Calculated properties

formula; space group; functional; result
Ba2TiNbSe6; P-3m1; PET-OMAD-S (machine-learned potential); unit cell volume (Z = 1) 250.9 Å³
ZnBiAlS4; I-4, #82; DFT (LDA); "unit-cell volume 321.2 Å³; number of formula units Z 2; volume per atom 22.94 Å³"
wolframite-type scandium niobate; P2/c, #13; DFT-r2SCAN; "unit cell volume 139.6 Å³; number of formula units Z 2"
Ba2InBi2; Cmc21, #36; r2SCAN+rVV10; "conventional cell volume 832.8 Å³; number of atoms in the cell 20"